Simulation summary

According to r2SCAN+rVV10, ScSeS [Cmcm] has a conventional cell volume (Z = 4) of 261.8 Å³.

According to PBE, N2 Nb1 Ta1 [P-6] has a conventional cell volume of 138.2 Å³ and a number of formula units Z of 3.

According to PET-OMAD-S (machine-learned potential), Al1 B4 N5 [I-4] has a conventional cell volume (Z = 2) of 133.5 Å³.

At the PET-MAD-S 1.6 (machine-learned potential) level, Ag2 Pt3 [C2/m] shows a conventional cell volume (Z = 2) of 161.1 Å³.